tetragonal Fe3Co (P4/nmm) was studied in r2SCAN, where its unscreened plasma frequency equals 6.21 eV, its square root of the mean-square Fermi velocity equals 6.26 ×10⁵ m/s, its ρλ equals 10.3 ×10⁻¹⁶ Ω m², its minimum plasma energy ħω_p equals 6.14 eV, its largest principal plasma frequency equals 6.24 eV and its product of bulk resistivity and mean free path (ρ_0λ) along the optimal axis equals 9.54 ×10⁻¹⁶ Ω m². Within r2SCAN, trigonal YScCu2Ga2 (P-3m1) is found to have an unscreened plasma frequency of 4.07 eV, a square root of the mean-square Fermi velocity of 5.72 ×10⁵ m/s, a ρλ of 18.0 ×10⁻¹⁶ Ω m², a minimum plasma energy ħω_p of 3.88 eV, a largest principal plasma frequency of 4.16 eV and a product of bulk resistivity and mean free path (ρ_0λ) along the optimal axis of 17.6 ×10⁻¹⁶ Ω m². hexagonal Hf3PdAl3Ge2 (P-62m) was studied in r2SCAN, where its unscreened plasma frequency equals 2.86 eV, its square root of the mean-square Fermi velocity equals 3.36 ×10⁵ m/s, its ρλ equals 23.7 ×10⁻¹⁶ Ω m², its minimum plasma energy ħω_p equals 2.16 eV, its largest principal plasma frequency equals 3.15 eV and its product of bulk resistivity and mean free path (ρ_0λ) along the optimal axis equals 20.0 ×10⁻¹⁶ Ω m². Within r2SCAN+rVV10, monoclinic Cr2TaSe6 (C2/m) is found to have an unscreened plasma frequency of 1.96 eV, a square root of the mean-square Fermi velocity of 3.12 ×10⁵ m/s, a ρλ of 43.3 ×10⁻¹⁶ Ω m², a minimum plasma energy ħω_p of 1.13 eV, a largest principal plasma frequency of 2.52 eV and a product of bulk resistivity and mean free path (ρ_0λ) along the optimal axis of 26.5 ×10⁻¹⁶ Ω m². orthorhombic SrCu2Ga3 (Cmcm) was studied in r2SCAN, where its unscreened plasma frequency equals 3.09 eV, its square root of the mean-square Fermi velocity equals 5.87 ×10⁵ m/s, its ρλ equals 32.9 ×10⁻¹⁶ Ω m², its minimum plasma energy ħω_p equals 1.87 eV, its largest principal plasma frequency equals 3.75 eV and its product of bulk resistivity and mean free path (ρ_0λ) along the optimal axis equals 23.3 ×10⁻¹⁶ Ω m². Within r2SCAN, cubic ScNbCr4 (F-43m) is found to have an unscreened plasma frequency of 2.00 eV, a square root of the mean-square Fermi velocity of 2.47 ×10⁵ m/s and a ρλ of 32.1 ×10⁻¹⁶ Ω m². Within r2SCAN, monoclinic Ag2Co2US6 (C2/m) is found to have an unscreened plasma frequency of 1.25 eV, a square root of the mean-square Fermi velocity of 2.59 ×10⁵ m/s, a ρλ of 89.4 ×10⁻¹⁶ Ω m², a minimum plasma energy ħω_p of 0.82 eV, a largest principal plasma frequency of 1.72 eV and a product of bulk resistivity and mean free path (ρ_0λ) along the optimal axis of 52.1 ×10⁻¹⁶ Ω m². Within r2SCAN, Ca2Au5Zn12 (R-3m) is found to have an unscreened plasma frequency of 4.31 eV, a square root of the mean-square Fermi velocity of 6.02 ×10⁵ m/s, a ρλ of 17.9 ×10⁻¹⁶ Ω m², a minimum plasma energy ħω_p of 4.17 eV, a largest principal plasma frequency of 4.58 eV and a product of bulk resistivity and mean free path (ρ_0λ) along the optimal axis of 16.5 ×10⁻¹⁶ Ω m². Ti8VSn2 (Immm) was studied in r2SCAN, where its unscreened plasma frequency equals 1.44 eV, its square root of the mean-square Fermi velocity equals 1.41 ×10⁵ m/s, its ρλ equals 36.1 ×10⁻¹⁶ Ω m², its minimum plasma energy ħω_p equals 1.10 eV, its largest principal plasma frequency equals 1.85 eV and its product of bulk resistivity and mean free path (ρ_0λ) along the optimal axis equals 23.7 ×10⁻¹⁶ Ω m². tetragonal V2Co9Ni (P4/mmm) was studied in r2SCAN, where its unscreened plasma frequency equals 3.49 eV, its square root of the mean-square Fermi velocity equals 2.35 ×10⁵ m/s, its ρλ equals 11.4 ×10⁻¹⁶ Ω m², its minimum plasma energy ħω_p equals 3.46 eV, its largest principal plasma frequency equals 3.51 eV and its product of bulk resistivity and mean free path (ρ_0λ) along the optimal axis equals 11.4 ×10⁻¹⁶ Ω m². hexagonal Ta3AsSe3 (P63/m) was studied in r2SCAN, where its unscreened plasma frequency equals 1.62 eV, its square root of the mean-square Fermi velocity equals 2.58 ×10⁵ m/s, its ρλ equals 52.1 ×10⁻¹⁶ Ω m², its minimum plasma energy ħω_p equals 1.22 eV, its largest principal plasma frequency equals 2.21 eV and its product of bulk resistivity and mean free path (ρ_0λ) along the optimal axis equals 28.5 ×10⁻¹⁶ Ω m². hexagonal Sc5Ni3 (P63/mcm) was studied in r2SCAN, where its unscreened plasma frequency equals 2.59 eV, its square root of the mean-square Fermi velocity equals 2.17 ×10⁵ m/s, its ρλ equals 16.8 ×10⁻¹⁶ Ω m², its minimum plasma energy ħω_p equals 2.22 eV, its largest principal plasma frequency equals 3.21 eV and its product of bulk resistivity and mean free path (ρ_0λ) along the optimal axis equals 11.2 ×10⁻¹⁶ Ω m². tetragonal AgNiPdF6 (P42nm) was studied in r2SCAN+U, where its unscreened plasma frequency equals 0.68 eV, its square root of the mean-square Fermi velocity equals 1.09 ×10⁵ m/s, its ρλ equals 124 ×10⁻¹⁶ Ω m², its minimum plasma energy ħω_p equals 0.16 eV, its largest principal plasma frequency equals 0.82 eV and its product of bulk resistivity and mean free path (ρ_0λ) along the optimal axis equals 84.5 ×10⁻¹⁶ Ω m². orthorhombic NiPtO4 (Cmmm) was studied in r2SCAN+U, where its unscreened plasma frequency equals 0.47 eV, its square root of the mean-square Fermi velocity equals 1.02 ×10⁵ m/s, its ρλ equals 253 ×10⁻¹⁶ Ω m², its minimum plasma energy ħω_p equals 0.23 eV, its largest principal plasma frequency equals 0.70 eV and its product of bulk resistivity and mean free path (ρ_0λ) along the optimal axis equals 127 ×10⁻¹⁶ Ω m². hexagonal Mg4Rh2AlSi (P-6m2) was studied in r2SCAN, where its unscreened plasma frequency equals 5.30 eV, its square root of the mean-square Fermi velocity equals 7.38 ×10⁵ m/s, its ρλ equals 14.4 ×10⁻¹⁶ Ω m², its minimum plasma energy ħω_p equals 1.84 eV, its largest principal plasma frequency equals 6.35 eV and its product of bulk resistivity and mean free path (ρ_0λ) along the optimal axis equals 10.5 ×10⁻¹⁶ Ω m². Within r2SCAN, monoclinic CaMoB3 (P21/m) is found to have an unscreened plasma frequency of 3.10 eV, a square root of the mean-square Fermi velocity of 4.24 ×10⁵ m/s, a ρλ of 22.9 ×10⁻¹⁶ Ω m², a minimum plasma energy ħω_p of 2.46 eV, a largest principal plasma frequency of 3.69 eV and a product of bulk resistivity and mean free path (ρ_0λ) along the optimal axis of 16.1 ×10⁻¹⁶ Ω m².